Formula & Space group & Method & Volume of the unit cell [Å³] & Number of formula units Z & Volume per atom [Å³] \\
\hline
tetragonal silver aluminum gallium sulfide Ag₂AlGaS₄ & I-4, tetragonal & PET-OMat-S (machine-learned potential) & 349.8 & 2 & 21.86 \\